DFT results

With r2SCAN+D4, we obtain for monoclinic ordered Hf0.5Zr0.5PtGe0.5Si0.5 (space group P21/m) a conventional cell volume of 197.6 Å³ and a number of atoms in the cell of 12.
With DFT-r2SCAN, we obtain for monoclinic BrCl3KRbTl2 (space group Pm) a conventional cell volume of 277.3 Å³ and a number of formula units Z of 1.